Calculated properties

NiRh$_4$Pd in P4/mmm | r²SCAN | average spin moment per Ni atom including induced moments 0.88 Bohr magnetons
Ag$_3$MnO$_4$ in C2/c | r²SCAN+U | average spin moment per Mn atom including induced moments 2 Bohr magnetons
RbBiMnTe$_3$ in P2$_1$/m | r²SCAN | average spin moment per Mn atom including induced moments 4.85 Bohr magnetons
RbCr$_2$HfO$_8$ in C2/m | r²SCAN | average spin moment per Cr atom including induced moments 0.50 Bohr magnetons
NdNiB$_5$O$_{10}$ in P2$_1$/c | r²SCAN+U | average spin moment per Ni atom including induced moments 2 Bohr magnetons
Sc$_4$CoNi$_2$Pd in R-3m | r²SCAN | average spin moment per Co atom including induced moments 1.07 Bohr magnetons
ThCr2Si2-type KNi$_2$Se$_2$ in I4/mmm | r²SCAN | average spin moment per Ni atom including induced moments 1.18 Bohr magnetons
SnVSbO$_6$ in P-31c | r²SCAN+U | average spin moment per V atom including induced moments 2 Bohr magnetons